SrGa2O4 (space group P21), Ga vacancy, site 2a at 0.29 0.33 0.81, in the growth that favours it most / r2SCAN with HSE06 band edges / formation energy at the VBM for charge state -3: 13.10 eV